Calculated properties

With r2SCAN meta-GGA, we obtain for Ir8Y3B6 (space group Fmmm) (remark: metallic, and in good metals electrons carry most of the heat) a bulk over shear modulus of 1.87, a longitudinal sound speed of 5.53 km/s, a transverse sound speed of 3.09 km/s, a mean sound speed of 3.44 km/s, a Debye temperature of 429 K and a minimum lattice thermal conductivity of 1.1 W/(m K).

With r2SCAN+rVV10, we obtain for NbOBr2Cl (space group C2) a bulk over shear modulus of 1.50, a longitudinal sound speed of 2.95 km/s, a transverse sound speed of 1.75 km/s, a mean sound speed of 1.94 km/s, a Debye temperature of 198 K and a minimum lattice thermal conductivity of 0.42 W/(m K).

With r2SCAN meta-GGA, we obtain for CuNi3Y2Si4 (space group P-4m2) (remark: metallic, and in good metals electrons carry most of the heat) a bulk over shear modulus of 1.84, a longitudinal sound speed of 6.49 km/s, a transverse sound speed of 3.64 km/s, a mean sound speed of 4.05 km/s, a Debye temperature of 490 K and a minimum lattice thermal conductivity of 1.3 W/(m K).

With r2SCAN meta-GGA, we obtain for Nb3S (space group I-42m) (remark: metallic, and in good metals electrons carry most of the heat) a bulk over shear modulus of 2.28, a longitudinal sound speed of 6.29 km/s, a transverse sound speed of 3.31 km/s, a mean sound speed of 3.70 km/s, a Debye temperature of 435 K and a minimum lattice thermal conductivity of 1.1 W/(m K).

Calculations on Zr2PtCu (space group Amm2) with r2SCAN meta-GGA yield a bulk over shear modulus of 3.97, a longitudinal sound speed of 4.50 km/s, a transverse sound speed of 1.95 km/s, a mean sound speed of 2.21 km/s, a Debye temperature of 249 K and a minimum lattice thermal conductivity of 0.67 W/(m K).

With r2SCAN meta-GGA, we obtain for sodalite-type Al3Li4Si3O12Cl a bulk over shear modulus of 1.60, a longitudinal sound speed of 6.77 km/s, a transverse sound speed of 3.95 km/s, a mean sound speed of 4.38 km/s, a Debye temperature of 555 K and a minimum lattice thermal conductivity of 1.5 W/(m K).

Calculations on SnCd6O8 (space group Fm-3m) with r2SCAN meta-GGA yield a bulk over shear modulus of 2.61, a longitudinal sound speed of 5.17 km/s, a transverse sound speed of 2.60 km/s, a mean sound speed of 2.92 km/s, a Debye temperature of 363 K and a minimum lattice thermal conductivity of 1.0 W/(m K).

With r2SCAN meta-GGA, we obtain for In2Mg3Ba (space group C2/m) (remark: metallic, and in good metals electrons carry most of the heat) a bulk over shear modulus of 2.15, a longitudinal sound speed of 3.69 km/s, a transverse sound speed of 1.98 km/s, a mean sound speed of 2.21 km/s, a Debye temperature of 214 K and a minimum lattice thermal conductivity of 0.45 W/(m K).

Calculations on V15TiO24 (space group P1) with r2SCAN+U yield a bulk over shear modulus of 2.36, a longitudinal sound speed of 8.36 km/s, a transverse sound speed of 4.35 km/s, a mean sound speed of 4.87 km/s, a Debye temperature of 669 K and a minimum lattice thermal conductivity of 2.0 W/(m K).

Calculations on Ca2Zn5Si3 (space group P4mm) with r2SCAN meta-GGA (remark: metallic, and in good metals electrons carry most of the heat) yield a bulk over shear modulus of 1.48, a longitudinal sound speed of 5.60 km/s, a transverse sound speed of 3.34 km/s, a mean sound speed of 3.69 km/s, a Debye temperature of 421 K and a minimum lattice thermal conductivity of 1.0 W/(m K).

With r2SCAN meta-GGA, we obtain for Ga5PdRh4 (space group P4/mmm) (remark: metallic, and in good metals electrons carry most of the heat) a bulk over shear modulus of 3.12, a longitudinal sound speed of 5.16 km/s, a transverse sound speed of 2.45 km/s, a mean sound speed of 2.75 km/s, a Debye temperature of 342 K and a minimum lattice thermal conductivity of 0.97 W/(m K).

Calculations on Mg16MnAl12 (space group Cm) with r2SCAN meta-GGA (remark: metallic, and in good metals electrons carry most of the heat) yield a bulk over shear modulus of 1.82, a longitudinal sound speed of 6.48 km/s, a transverse sound speed of 3.65 km/s, a mean sound speed of 4.07 km/s, a Debye temperature of 451 K and a minimum lattice thermal conductivity of 1.1 W/(m K).